Crystal & Symmetry & Case & Functional & Remark & Result \\
\hline
Sr$_6$FeIr$_2$O$_{12}$ & #12 & - & r2SCAN+U & - & Sr phonon band center 134 1/cm; Fe phonon band center 249 1/cm; Ir phonon band center 203 1/cm; O phonon band center 373 1/cm \\
SrCmI$_4$ & #15 & - & r2SCAN+rVV10 & - & Cm 6d orbital occupancy per atom 2.1; Cm 5f orbital occupancy per atom 7.3; centre of the filled Cm 5f band with respect to the valence band maximum -4.25 eV; iodine 5p occupation number per atom 5.4; iodine 5p band centre (filled states only, valence band top at zero) -4.66 eV \\
Sc$_4$Co$_3$Au & #123 & - & r2SCAN meta-GGA & - & largest sphere-integrated spin magnetisation 1.31 μB \\
MgGa$_4$Al$_7$Nb$_3$O$_{24}$ & #8 & - & HSE06 hybrid DFT & - & computed band gap 2.12 eV \\
Ba2TmCu3O6 & P4/mmm, tetragonal & - & r2SCAN meta-GGA & 4f levels left out & E$_{hull}$ 0.0 meV per atom; mass per unit volume 6.97 g/cm3; μ$_{net}$ without 4f moments 0.00 μB per formula unit \\
Sr$_3$MnBr$_8$ & #21 & - & r2SCAN+U+rVV10 & - & Mn atomic magnetic moment μ(Mn) 4.57 μB \\
Ca2TiO4 & Pnma & neutral Ti vacancy, Ti-rich & r2SCAN meta-GGA & - & change in net magnetisation 0.0 μB \\
Ag$_3$Au$_{12}$Zn & #123 & - & r2SCAN meta-GGA & - & unscreened Drude plasma energy 7.56 eV; minimum Drude plasma frequency over polarization directions 7.45 eV; negative of the ratio of the real to the imaginary part of the permittivity at 633 nm 4.8; opaque-surface solar absorptance α$_{sol}$ 19 %; T$_{vis}$ of a 10 nm film 60 %; spectral width of the indefinite-permittivity range 0.00 eV \\
Rb$_2$HfCl$_2$I$_4$ & #12 & uniaxially strained by +1% along [100] & r2SCAN meta-GGA & - & V/N 38.8 Å³ per atom \\
Sc$_3$Ta$_2$Pb$_2$B$_8$ & #71 & - & r2SCAN meta-GGA & - & V/N 13.0 Å³ per atom \\
Be$_2$SnPbBi$_4$ & #82 & - & r2SCAN meta-GGA & - & density of electronic states g(E) within roughly 0.2 eV on either side of the Fermi level 0.102 states/eV per atom \\
C$_{13}$H$_{15}$N$_5$O$_2$S & #2 & - & HSE06 hybrid DFT & - & computed band gap 3.88 eV \\